{"compound": "Sc3Ni", "space_group": "Immm", "method": "DFT (r2SCAN)", "Re(ε) at 633 nm": -1.1, "dielectric loss factor ε″ at 633 nm wavelength": 13}
{"compound": "WMo2Se4S2", "space_group": "P3m1", "method": "r²SCAN+rVV10", "calculated slope of the minimum direct gap vs. ln(V/V0) [eV]": -0.98, "inverse volume compressibility [GPa]": 35.1}
{"compound": "BaMg4Ge2", "space_group": "P42/mnm", "method": "DFT (r2SCAN)", "Drude plasma frequency [eV]": 2.94, "√⟨v_F²⟩ [×10⁵ m/s]": 4.63, "product of resistivity and mean free path [×10⁻¹⁶ Ω m²]": 28.8, "ωp,min [eV]": 2.57, "Drude plasma energy (maximum over directions) [eV]": 3.10, "ρλ along the most favorable axis [×10⁻¹⁶ Ω m²]": 27.5}
{"compound": "Nb(AsF6)F4", "space_group": "P-1", "method": "r²SCAN+rVV10 and r²SCAN", "strongest IR peak position [cm⁻¹]": 732, "integrated molar absorption coefficient of the strongest IR band [km/mol]": 320, "total IR intensity [km/mol]": 2868, "ωLO,max [cm⁻¹]": 799}